Computed values

r2SCAN meta-GGA run on LiCoF4 (P2_1/c, #14) finished: net magnetic moment = 0.00 μB per formula unit
PBE+U run on V3NiO4F4 (Ama2, #40) (remark: another spin order may be lower) finished: net magnetic moment = 1.00 μB per formula unit
r2SCAN meta-GGA run on CuV2O5 (Cmcm, #63) (remark: another spin order may be lower) finished: net magnetic moment = 1.00 μB per formula unit
DFT (PBEsol) run on Li2ZnF4 (Fd-3m, #227) finished: net magnetic moment = 0.00 μB per formula unit
DFT (PBE) run on Ba2ZnWO6 (barium zinc tungstate) (Fm-3m, #225) finished: net magnetic moment = 0.00 μB per formula unit
r2SCANh run on Mn3Al2Si3O12 (Ia-3d) (remark: in its own antiferromagnetic order) finished: net magnetic moment = 0.00 μB per formula unit
r2SCAN meta-GGA run on LiSmO2 (P2_1/c, #14) (remark: 4f moments left out) finished: net magnetic moment = 0.00 μB per formula unit
r2SCAN+rVV10 run on BaGa2SnSe6 (C2/c, #15) finished: net magnetic moment = 0.00 μB per formula unit
r2SCAN meta-GGA run on Li2Ag4S3 (I-42m, #121) finished: net magnetic moment = 0.00 μB per formula unit
r2SCAN+U+rVV10 run on Cs2Lu2Ti3O10 (C2/c, #15) finished: net magnetic moment = 0.00 μB per formula unit
r2SCAN meta-GGA run on TlCrCl3 (C2/c, #15) finished: net magnetic moment = 0.00 μB per formula unit
r2SCAN meta-GGA run on pyrite-type MgSe2 (Pa-3) finished: net magnetic moment = 0.00 μB per formula unit
r2SCAN meta-GGA run on Tl4TiO4 (I-4, #82) finished: net magnetic moment = 0.00 μB per formula unit
DFT (PBE) run on elpasolite Cs2NaYBr6 (Fm-3m) finished: net magnetic moment = 0.00 μB per formula unit
r2SCAN meta-GGA run on SrCaZn4 (Imm2, #44) finished: net magnetic moment = 0.00 μB per formula unit
DFT (PBEsol) run on Ni5CoPd3Pt (Pmm2, #25) (remark: another spin order may be lower) finished: net magnetic moment = 6.68 μB per formula unit